| crystal | space group | theory | calculated excess of the least direct gap over the band gap by G0W0 with spin-orbit coupling [eV] |
|---|---|---|---|
| pyrochlore Y₂Hf₂O₇ | Fd-3m | G₀W₀@r2SCAN (with r2SCAN's spin-orbit coupling added) | 0.00 |